Within SCAN, Ti3MoC2N2 (P4mm, tetragonal) is found to have a volume of the unit cell (Z = 1) of 78.83 Å³.
Ni7Ge (P-6m2, hexagonal) was studied in r2SCAN meta-GGA (remark: doubtful), where its volume of the unit cell (Z = 1) equals 86.53 Å³.
Within SevenNet-l3i5 (machine-learned potential), Lu4MgHgS8 (F-43m, cubic) is found to have a volume of the unit cell of 1357 Å³ and a number of formula units Z of 4.
Within DFT (PBE), pyrite-type rhodium diselenide is found to have a volume of the unit cell (12 atoms) of 225.1 Å³ and a volume per atom of 18.76 Å³.